Calculated properties

[PBEsol] NaAlSi (P4/nmm), at 4 gigapascals: lowest optical phonon at the zone centre (negative if imaginary) = 120.8 cm⁻¹, mean linear thermal expansion coefficient at 300 K = 13.62 10⁻⁶/K, thermal expansion coefficient across the c axis at 300 K = 12.59 10⁻⁶/K, thermal expansion coefficient along the c axis at 300 K = 15.69 10⁻⁶/K, mean Grüneisen parameter at 300 K = 1.246, heat capacity at constant pressure at 300 K = 68.04 J/(mol K)
[PET-OMAD-S (machine-learned potential)] chalcopyrite CuInSe₂: lowest optical phonon at the zone centre (negative if imaginary) = 53.45 cm⁻¹, mean linear thermal expansion coefficient at 300 K = 6.786 10⁻⁶/K, mean Grüneisen parameter at 300 K = 0.742, heat capacity at constant pressure at 300 K = 96.12 J/(mol K), entropy at 298.15 K = 162.24 J/(mol K); vs measured: linear thermal expansion coefficient = 6.6 10⁻⁶/K (chalcopyrite, 300 K), standard entropy = 163 J/(mol K) (298 K, EMF)
[PET-OMAD-S (machine-learned potential)] HfAl₃ (Fmmm): mean linear thermal expansion coefficient at 300 K = 11.38 10⁻⁶/K, mean Grüneisen parameter at 300 K = 1.601, heat capacity at constant pressure at 300 K = 91.80 J/(mol K), entropy at 298.15 K = 108.00 J/(mol K)
[PBEsol] CrB-type CaSi (Cmcm): lowest optical phonon at the zone centre (negative if imaginary) = 151.1 cm⁻¹, mean linear thermal expansion coefficient at 300 K = 12.77 10⁻⁶/K, mean Grüneisen parameter at 300 K = 1.303, heat capacity at constant pressure at 300 K = 46.92 J/(mol K), entropy at 298.15 K = 56.14 J/(mol K); vs measured: heat capacity = 46.42 J/(mol K) (orthorhombic, 298.15 K), standard entropy = 45.19 J/(mol K) (orthorhombic, 298.15 K)
[PBEsol] CuAl₃ (R3̄m): lowest optical phonon at the zone centre (negative if imaginary) = 118.5 cm⁻¹, mean linear thermal expansion coefficient at 300 K = 18.83 10⁻⁶/K, mean Grüneisen parameter at 300 K = 2.098, heat capacity at constant pressure at 300 K = 95.48 J/(mol K), entropy at 298.15 K = 114.72 J/(mol K)
[PET-OMAD-S (machine-learned potential)] Cd3HgS4 (P-43m): mean linear thermal expansion coefficient at 300 K = 4.293 10⁻⁶/K, mean Grüneisen parameter at 300 K = 0.497, heat capacity at constant pressure at 300 K = 186.40 J/(mol K), entropy at 298.15 K = 305.92 J/(mol K)
[r²SCAN, harmonic, at constant volume] cubic Laves phase CuBe₂: harmonic heat capacity at 298 K by r2SCAN = 54.0 J/(mol K)
[PBEsol] AlBNP (P3m1): entropy at 298.15 K = 45.48 J/(mol K)
[PET-OMAD-S (machine-learned potential)] argutite (GeO₂), at 8 gigapascals: lowest optical phonon at the zone centre (negative if imaginary) = 95.79 cm⁻¹, mean linear thermal expansion coefficient at 300 K = 4.097 10⁻⁶/K, thermal expansion coefficient across the c axis at 300 K = 5.589 10⁻⁶/K, thermal expansion coefficient along the c axis at 300 K = 1.113 10⁻⁶/K, mean Grüneisen parameter at 300 K = 1.035, heat capacity at constant pressure at 300 K = 51.06 J/(mol K); vs measured: GeO2 (rutile, P42/mnm) at ambient pressure: linear thermal expansion coefficient = 1.7 10⁻⁶/K (along c, 298 K), Grüneisen parameter = 1.166 (293 K, thermal, from Hill average bulk modulus, ultrasonic pulse); GeO2 (tetragonal, P42/mnm) at ambient pressure: linear thermal expansion coefficient = 4.51 10⁻⁶/K (300 K, directional average), linear thermal expansion coefficient = 7.01 10⁻⁶/K (in the basal plane, 300 K), heat capacity = 50.166 J/(mol K) (298 K)
[PET-MAD, harmonic (on a structure that the potential relaxed and DFT didn't)] CaTiTaH₆ (I4mm), element: H: ratio of the lowest phonon gap's upper edge to its lower (1 if there is no gap) by a learned potential = 3.17, zero-point energy by a learned potential = 158.0 meV per atom, vibrational entropy at 298 K by a learned potential = 93.6 J/(mol K), harmonic heat capacity at 298 K by a learned potential = 86.4 J/(mol K), mean frequency of H's vibrations by a learned potential = 1176 cm⁻¹, root-mean-square displacement of H along one axis at 298 K by a learned potential = 0.128 Å
[PET-OMAD-S (machine-learned potential)] Zr₂CN (P4/mmm): mean linear thermal expansion coefficient at 300 K = 6.136 10⁻⁶/K, mean Grüneisen parameter at 300 K = 1.639, heat capacity at constant pressure at 300 K = 77.12 J/(mol K), entropy at 298.15 K = 69.96 J/(mol K)
[PET-OMAD-S (machine-learned potential)] CsCl-type ZrRu: mean linear thermal expansion coefficient at 300 K = 6.842 10⁻⁶/K, mean Grüneisen parameter at 300 K = 1.629, heat capacity at constant pressure at 300 K = 47.48 J/(mol K), entropy at 298.15 K = 62.78 J/(mol K)
[PET-OMat, harmonic, at constant volume, on a structure that the potential relaxed and DFT didn't] SrCoTe₂O₆ (P2₁): harmonic heat capacity at 298 K by a learned potential = 206 J/(mol K)
[PBEsol, quasi-harmonic to first order, at constant pressure] Y₄Se₃S₃ (R32): heat capacity at constant pressure at 300 K by PBEsol = 237 J/(mol K)
[PBEsol, harmonic] MgIr₂Al (Fm3̄m), element: Ir: ratio of the lowest phonon gap's upper edge to its lower (1 if there is no gap) by PBEsol = 1.92, zero-point energy by PBEsol = 41.9 meV per atom, vibrational entropy at 298 K by PBEsol = 111.6 J/(mol K), harmonic heat capacity at 298 K by PBEsol = 88.8 J/(mol K), mean frequency of Ir's vibrations by PBEsol = 127 cm⁻¹, root-mean-square displacement of Ir along one axis at 298 K by PBEsol = 0.058 Å
[a learned potential, harmonic, on a structure that the potential relaxed and DFT didn't] Sc₆Rh₃₀Ge₁₉ (P6̄), element: Sc: ratio of the lowest phonon gap's upper edge to its lower (1 if there is no gap) by a learned potential = 1, zero-point energy by a learned potential = 33.4 meV per atom, vibrational entropy at 298 K by a learned potential = 1738 J/(mol K), mean frequency of Sc's vibrations by a learned potential = 132 cm⁻¹, root-mean-square displacement of Sc along one axis at 298 K by a learned potential = 0.110 Å